Simulation summary

ZrS2Br2 [C2/m], sheet, 1 layer by SevenNet-0+D3(BJ) (machine-learned potential) -> cleaving energy 0.26 J m⁻²
Sn4PtS9Se [#8], two-dimensional (2D) nanosheet, 2-layer slab by rVV10 -> cleaving energy 0.38 J m⁻²
Mo2S2SeTe [#8], two-dimensional (2D) nanosheet, 2-layer slab by MACE-MPA-0+D3(BJ) (machine-learned potential) -> cleaving energy 0.55 J m⁻²
CrSeBr (chromium selenide bromide) [#59], two-dimensional (2D) nanosheet, number of layers: 1 by DFT (LDA) -> cleaving energy 0.16 J m⁻²
HfSeH2 [#166], two-dimensional (2D) nanosheet, 3-layer slab by MACE-MPA-0+D3(BJ) (machine-learned potential) -> cleaving energy 0.70 J m⁻²
TiSnS3Se [#6], two-dimensional (2D) nanosheet, 2-layer slab by PET-OMat-S+D3(BJ) (machine-learned potential) -> cleaving energy 0.40 J m⁻²
FeRhSe2 [P-4m2], sheet, 3 layers by rVV10 -> cleaving energy 0.54 J m⁻²
TaWMo3S10 [#8], two-dimensional (2D) nanosheet, number of layers: 1 by r2SCAN+D3(BJ) -> cleaving energy 0.48 J m⁻²
HfTe [#129], two-dimensional (2D) nanosheet, 2-layer slab by r2SCAN+D3(BJ) -> cleaving energy 0.63 J m⁻²
Ta4WSe10 [#8], two-dimensional (2D) nanosheet, number of layers: 1 by r2SCAN+D3(BJ) -> cleaving energy 0.46 J m⁻²
VTe5 [#63], two-dimensional (2D) nanosheet, 2-layer slab by rVV10 -> cleaving energy 0.36 J m⁻²
Hf3ZrS2Se6 [#6], two-dimensional (2D) nanosheet, 2-layer slab by r2SCAN+D3(BJ) -> cleaving energy 0.36 J m⁻²
BaPbI [#166], two-dimensional (2D) nanosheet, 2-layer slab by r2SCAN+D3(BJ) -> cleaving energy 0.16 J m⁻²